Simulation summary

[DFT-PBEsol] PuSi [Pm-3m]: unit cell volume = 39.27 Å³, number of atoms in the cell = 2, volume per atom = 19.64 Å³
[DFT-PBE] O4SnZr [Cmmm]: cell volume V (12 atoms) = 153.3 Å³
[DFT (r2SCAN)] Ru2TaZr [P4/mmm]: unit cell volume (4 atoms) = 66.05 Å³, volume per atom = 16.51 Å³
[PET-OMat-S (machine-learned potential)] AlN3Sc2 [I4/mmm]: volume of the conventional unit cell (Z = 2) = 128.1 Å³